- ZnCdTe2 [Pmn21]: PBEsol+U (remark: doubtful: the k-mesh, or the interpolation on it, may be too coarse) ε_∞ (isotropic average) 8.867
- corundum-type In2O3 [R-3c]: GGA-PBEsol (remark: doubtful) ε_∞ (isotropic average) 5.152, static refractive index n(0) averaged over directions 2.270 [experiment: In2O3 (Ia-3): electronic permittivity = 4.5; In2O3 (cubic, Tl2O3 type, Ia-3): refractive index = 2.08 (at 589.3 nm)]
- I4 K1 Rb3 [Cmmm]: r2SCAN+D4 ε_∞ (isotropic average) 2.686, static refractive index n(0) averaged over directions 1.639
- Au1 P1 Sr2 [Fm-3m]: GGA-PBEsol (remark: doubtful) ε_∞ (isotropic average) 22.84, static refractive index n(0) averaged over directions 4.780
- NaAgPbSnCl6 [R3]: GGA-PBEsol ε_∞ (isotropic average) 4.191, static refractive index n(0) averaged over directions 2.047
- MgZn5GeO8 [Immm]: r2SCAN+D3(BJ)-ATM ε_∞ (isotropic average) 3.977, static refractive index n(0) averaged over directions 1.994